Calculated properties

According to r2SCAN, GaAgBa2 (P2_1/m) (remark: metallic, and in good metals electrons carry most of the heat) has a bulk-to-shear modulus ratio of 2.68, a longitudinal speed of sound of 2.67 km/s, a shear wave velocity of 1.33 km/s, a Debye-averaged speed of sound of 1.50 km/s, a Debye temperature TD of 135 K and a minimum lattice thermal conductivity of 0.27 W/mK. At the r2SCAN level, CeNiGe (P63/mmc) shows a bulk-to-shear modulus ratio of 2.53, a longitudinal speed of sound of 4.33 km/s, a shear wave velocity of 2.20 km/s, a Debye-averaged speed of sound of 2.47 km/s, a Debye temperature TD of 275 K and a minimum lattice thermal conductivity of 0.68 W/mK. According to r2SCAN, hexagonal Sm2O3 (P-3m1) has a bulk-to-shear modulus ratio of 2.84, a longitudinal speed of sound of 5.17 km/s, a shear wave velocity of 2.53 km/s, a Debye-averaged speed of sound of 2.84 km/s, a Debye temperature TD of 346 K and a minimum lattice thermal conductivity of 0.95 W/mK. When Sm2O3 (phase not stated) is measured, the Debye temperature is 426 K. At the r2SCAN level, Al11PtCa (C2/m) (remark: metallic, and in good metals electrons carry most of the heat) shows a bulk-to-shear modulus ratio of 2.42, a longitudinal speed of sound of 5.91 km/s, a shear wave velocity of 3.05 km/s, a Debye-averaged speed of sound of 3.42 km/s, a Debye temperature TD of 395 K and a minimum lattice thermal conductivity of 1.0 W/mK. According to r2SCAN, V3MgO9 (C2/c) has a bulk-to-shear modulus ratio of 1.57, a longitudinal speed of sound of 4.46 km/s, a shear wave velocity of 2.62 km/s, a Debye-averaged speed of sound of 2.90 km/s, a Debye temperature TD of 344 K and a minimum lattice thermal conductivity of 0.85 W/mK. According to r2SCAN+rVV10, AlK3Cs6Sb4 (P6_3/mmc) has a bulk-to-shear modulus ratio of 1.77, a longitudinal speed of sound of 2.64 km/s, a shear wave velocity of 1.50 km/s, a Debye-averaged speed of sound of 1.67 km/s, a Debye temperature TD of 142 K and a minimum lattice thermal conductivity of 0.26 W/mK. At the r2SCAN level, Ga5Cu3Sr2 (P-4m2) (remark: metallic, and in good metals electrons carry most of the heat) shows a bulk-to-shear modulus ratio of 2.41, a longitudinal speed of sound of 4.13 km/s, a shear wave velocity of 2.13 km/s, a Debye-averaged speed of sound of 2.39 km/s, a Debye temperature TD of 265 K and a minimum lattice thermal conductivity of 0.65 W/mK. According to r2SCAN, Al8Cr4Lu (I4/mmm) (remark: metallic, and in good metals electrons carry most of the heat) has a bulk-to-shear modulus ratio of 1.15, a longitudinal speed of sound of 6.67 km/s, a shear wave velocity of 4.24 km/s, a Debye-averaged speed of sound of 4.66 km/s, a Debye temperature TD of 551 K and a minimum lattice thermal conductivity of 1.3 W/mK. At the r2SCAN+rVV10 level, CuYBaTe3 (P2_1/m) shows a bulk-to-shear modulus ratio of 1.83, a longitudinal speed of sound of 3.43 km/s, a shear wave velocity of 1.92 km/s, a Debye-averaged speed of sound of 2.14 km/s, a Debye temperature TD of 200 K and a minimum lattice thermal conductivity of 0.40 W/mK. According to r2SCAN, Co2ThAs2 (P4/nmm) (remark: metallic, and in good metals electrons carry most of the heat) has a bulk-to-shear modulus ratio of 1.96, a longitudinal speed of sound of 5.10 km/s, a shear wave velocity of 2.81 km/s, a Debye-averaged speed of sound of 3.13 km/s, a Debye temperature TD of 368 K and a minimum lattice thermal conductivity of 0.93 W/mK. At the r2SCAN+rVV10 level, BiAgCeS4 (Imma) shows a bulk-to-shear modulus ratio of 3.75, a longitudinal speed of sound of 3.89 km/s, a shear wave velocity of 1.72 km/s, a Debye-averaged speed of sound of 1.95 km/s, a Debye temperature TD of 196 K and a minimum lattice thermal conductivity of 0.47 W/mK. According to r2SCAN, La10Si8N3 (P-62m) (remark: metallic, and in good metals electrons carry most of the heat) has a bulk-to-shear modulus ratio of 1.53, a longitudinal speed of sound of 4.89 km/s, a shear wave velocity of 2.89 km/s, a Debye-averaged speed of sound of 3.20 km/s, a Debye temperature TD of 330 K and a minimum lattice thermal conductivity of 0.71 W/mK. At the r2SCAN level, Ni2Hf3Si3 (Cmcm) (remark: metallic, and in good metals electrons carry most of the heat) shows a bulk-to-shear modulus ratio of 1.76, a longitudinal speed of sound of 5.57 km/s, a shear wave velocity of 3.17 km/s, a Debye-averaged speed of sound of 3.52 km/s, a Debye temperature TD of 425 K and a minimum lattice thermal conductivity of 1.1 W/mK. At the r2SCAN level, Pd5YLaSi2 (P4/mmm) (remark: metallic, and in good metals electrons carry most of the heat) shows a bulk-to-shear modulus ratio of 2.81, a longitudinal speed of sound of 4.72 km/s, a shear wave velocity of 2.32 km/s, a Debye-averaged speed of sound of 2.60 km/s, a Debye temperature TD of 297 K and a minimum lattice thermal conductivity of 0.76 W/mK. At the r2SCAN+rVV10 level, Sn2BiTe3 (Immm) (remark: metallic, and in good metals electrons carry most of the heat) shows a bulk-to-shear modulus ratio of 3.46, a longitudinal speed of sound of 3.05 km/s, a shear wave velocity of 1.39 km/s, a Debye-averaged speed of sound of 1.57 km/s, a Debye temperature TD of 147 K and a minimum lattice thermal conductivity of 0.32 W/mK. At the r2SCAN level, K2RuONCl5 (Pnma) shows a bulk-to-shear modulus ratio of 2.40, a longitudinal speed of sound of 3.01 km/s, a shear wave velocity of 1.56 km/s, a Debye-averaged speed of sound of 1.74 km/s, a Debye temperature TD of 180 K and a minimum lattice thermal conductivity of 0.41 W/mK.